Calculated properties

Compound	Space group	Theory	Result
Cu2S	P43212	DFT-r2SCAN	cell volume V (12 atoms) 174.2 Å³
MgMn2Rh3O8	R-3m	DFT-r2SCAN	cell volume (hexagonal axes, Z = 3) 466.6 Å³
monoclinic silicon monoselenide	C2/m	r2SCAN+rVV10	cell volume 209.7 Å³; number of atoms in the cell 8; volume per atom 26.21 Å³
IrAg7	Fm-3m	SevenNet-l3i5 (machine-learned potential)	cell volume V (Z = 4) 566.2 Å³
tetragonal RuPtNi2	P4/mmm	PET-OMat-S (machine-learned potential)	unit cell volume (Z = 1) 51.10 Å³
Cs2HfCl6	Fm-3m	PET-OMat-S+D3(BJ) (machine-learned potential)	unit cell volume 1130 Å³; number of formula units Z 4
monoclinic PtPdV6Si4	Pm	DFT-PBEsol	volume of the conventional unit cell 157.9 Å³; number of formula units Z 1; volume per atom 13.16 Å³
monoclinic Li2CuO3	C2/m	DFT-r2SCAN	unit cell volume 199.4 Å³; number of formula units Z 4